{"compound": "Ga2Al2Ge4TeSe3", "space_group": "P2/m", "method": "r2SCAN+rVV10", "ΔE_f [eV atom⁻¹]": -0.46}
{"compound": "AlPS4", "space_group": "I222", "method": "PBEsol+D3", "remark": "doubtful: it includes the strain energy of another functional's geometry", "ΔE_f [eV atom⁻¹]": -0.64}
{"compound": "Mg7Al10", "space_group": "R-3m", "method": "r²SCAN", "ΔE_f [eV atom⁻¹]": 0.07}
{"compound": "ScIrSn2", "space_group": "Cmcm", "method": "r²SCAN", "ΔE_f [eV atom⁻¹]": -0.56}
{"compound": "Hf4V", "space_group": "C2/m", "method": "HSE", "remark": "doubtful: it includes the strain energy of another functional's geometry", "ΔE_f [eV atom⁻¹]": 0.01}
{"compound": "Rb2TeS4", "space_group": "C2/m", "method": "r2SCAN+rVV10", "ΔE_f [eV atom⁻¹]": -0.76}
{"compound": "Hf2CoAl3", "space_group": "P6_3/mmc", "method": "r²SCAN", "ΔE_f [eV atom⁻¹]": -0.52}
{"compound": "La6Pt2Se3S", "space_group": "C2/m", "method": "r2SCAN+rVV10", "ΔE_f [eV atom⁻¹]": -1.91}
{"compound": "V2(SO4)3", "space_group": "C2/c", "method": "r2SCAN+U", "ΔE_f [eV atom⁻¹]": -1.80}
{"compound": "NbMoCo2", "space_group": "Cmmm", "method": "HSE", "remark": "doubtful: it includes the strain energy of another functional's geometry", "ΔE_f [eV atom⁻¹]": 0.38}
{"compound": "chalcopyrite zinc silicon arsenide", "method": "GGA-PBEsol", "ΔE_f [eV atom⁻¹]": -0.17, "lab value": "formation enthalpy = -92.9 kJ/mol"}
{"compound": "δ-NaAsSe2", "method": "vdW-DF3-opt2", "ΔE_f [eV atom⁻¹]": -0.53}
{"compound": "Y4N2STe2", "space_group": "C2/m", "method": "SG4", "remark": "doubtful: it includes the strain energy of another functional's geometry", "ΔE_f [eV atom⁻¹]": -1.68}
{"compound": "SrPd4Ga2Al", "space_group": "R-3m", "method": "r²SCAN", "ΔE_f [eV atom⁻¹]": -0.73}
{"compound": "Ti4PtGa", "space_group": "I422", "method": "PET-OMAD-S (machine-learned potential)", "ΔE_f [eV atom⁻¹]": -0.44}
{"compound": "C16H11Cl2NOS", "space_group": "P-1", "method": "r2SCAN+rVV10", "ΔE_f [eV atom⁻¹]": -0.06}